[r²SCAN + SOC] Ni-Rh-Pt compound NiRh4Pt5 (Pmmm, orthorhombic): magnetocrystalline anisotropy constant = 1.92 MJ/m³, MAE = 0.57 meV per magnetic atom
[r²SCAN + SOC] Co-Pt compound Co5Pt4 (I4/mmm, tetragonal): magnetocrystalline anisotropy constant = 7.27 MJ/m³, MAE = 1.1 meV per magnetic atom, μ₀H_K = 16 T, hardness parameter κ = 2.63, upper limit of the energy product = 262 kJ/m³, spin magnetisation = 1.15 T
[r²SCAN + SOC] CaMnC (calcium manganese carbide) (P4/nmm, tetragonal): magnetocrystalline anisotropy constant = 1.15 MJ/m³, MAE = 0.35 meV per magnetic atom
[r²SCAN + SOC] CrGaCl2F (P4/mmm, tetragonal): magnetocrystalline anisotropy constant = -0.65 MJ/m³, MAE = -0.41 meV per magnetic atom
[r²SCAN + SOC] Fe-Co compound Fe2Co5 (P-1, triclinic): magnetocrystalline anisotropy constant = 0.20 MJ/m³, MAE = 0.014 meV per magnetic atom, μ₀H_K = 0.22 T, hardness parameter κ = 0.22, upper limit of the energy product = 354 kJ/m³, spin magnetisation = 2.27 T